Within PET-OMat-S (machine-learned potential), W3Cu2 (I4/mmm) is found to have an elastic constant C44 of 89.14 GPa, a Poisson's ratio (Hill average) of 0.353, a longitudinal speed of sound in a polycrystal of 4.568 km/s, a transverse speed of sound in a polycrystal of 2.180 km/s and an elastic Debye temperature of 298.9 K. Sr3Se2Br2 (R-3m) was studied in r²SCAN+rVV10, where its computed band gap equals 3.3 eV. Fm-3m TiN(100) on P63/m AcBr3(10-11) was studied in r²SCAN+rVV10, where its shortest distance across equals 2.77 Å and its interface dipole equals -0.706 eV. Sr3SnTe4 (P4/mmm) was studied in r²SCAN and r²SCAN+rVV10 (remark: has imaginary modes), where its electronic permittivity equals 10.3, its refractive index equals 3.21, its birefringence equals 0.780, its reflectance below the gap equals 0.275, its electronic polarisability equals 51.8 Å³ per formula unit and its highest polar longitudinal frequency equals 164 cm-1. Within DFT (r2SCAN), BiAlSn6O16 (C2/m) is found to have a volume of 12 Å³ per atom. MgZr2Ti (P4/mmm) was studied in MACE-MPA-0 (machine-learned potential), where its volume equals 22 Å³ per atom. CuGaSnTe4 (I-4) (temperature: 300) was studied in DFT (r2SCAN), where its lattice thermal conductivity in its best direction at 300 K by the Boltzmann equation in r2SCAN equals 4.06 W/(m K), its mean lattice thermal conductivity with one isotope of each element at 300 K by the Boltzmann equation in r2SCAN equals 4.01 W/(m K), its share of the heat-carrying phonons' scattering that is by four-phonon collisions at 300 K by the Boltzmann equation in r2SCAN equals 9.8 %, its free path beyond which half of the heat is carried at 300 K by the Boltzmann equation in r2SCAN equals 75.1 nm, its lattice thermal conductivity along a at 300 K by the Boltzmann equation in r2SCAN equals 3.86 W/(m K) and its lattice thermal conductivity along b at 300 K by the Boltzmann equation in r2SCAN equals 3.86 W/(m K). The (101) surface of Hf2Pt2InSb (I-42d) (ending in Pt over HfSb, from the bulk band edges) was studied in hybrid DFT (HSE06), where its surface electron affinity equals 3.4 eV. Within DFT (r2SCAN), α-AgF2 (Pbca) is found to have a mean phonon frequency (Ag) of 147 cm-1 and a mean phonon frequency (F) of 252 cm-1. Within HSE06+BSE, C10H24N2O4 (C2/m) is found to have a binding energy of the lowest direct exciton of 3.546 eV. K4AmP2S8 (Ibam) was studied in r²SCAN+rVV10, where its energy above hull equals 28 meV/atom, its cohesive energy equals 3.77 eV/atom, its density equals 3.15 g/cm³ and its formation energy with spin-orbit coupling equals -1.221 eV/atom. Within DFT (r2SCAN), Sr2NiRh4Sb3 (P-4m2) is found to have a bulk modulus of 109 GPa.